crystal, space group, functional, result
strontium indium gallium oxide (Sr2InGa3O8), R-3m, DFT (r2SCAN), volume of the unit cell (hexagonal axes) 551.7 Å³; number of formula units Z 3
cesium barium oxide (Cs2BaO2), P-1, DFT (PBEsol), conventional cell volume (Z = 4) 578.0 Å³
intermetallic SrIrGa, P4/nmm, DFT (r2SCAN), volume of the unit cell (6 atoms) 135.7 Å³
strontium magnesium zinc oxide (SrMgZn3O5), Cm, DFT (r2SCAN), conventional cell volume 228.3 Å³; number of atoms in the cell 20
Na2SrTa2Nb2O8, Amm2, hybrid DFT (HSE06), unit cell volume 360.0 Å³; number of formula units Z 2
zirconium tin oxide (ZrSn3O8), Pmmm, DFT (PBEsol), volume of the conventional unit cell (Z = 1) 148.1 Å³
Cu2B2O5, C2/m, r2SCAN+U+rVV10, volume of the unit cell 352.8 Å³; number of atoms in the cell 36
TiSnSi2O8, Pmmm, DFT (PBE), volume of the unit cell 119.3 Å³; number of atoms in the cell 12
Na3LiGe2O6, P1, DFT (r2SCAN), conventional cell volume (12 atoms) 156.1 Å³
gamma-copper(I) chloride, -, GFN1-xTB (tight binding), volume of the conventional unit cell (8 atoms) 167.1 Å³
Rb2GeClI2Br, Immm, vdW-DF2, cell volume V 572.4 Å³; number of formula units Z 2
intermetallic CaLaAl4, F-43m, MACE-MPA-0 (machine-learned potential), conventional cell volume (24 atoms) 522.5 Å³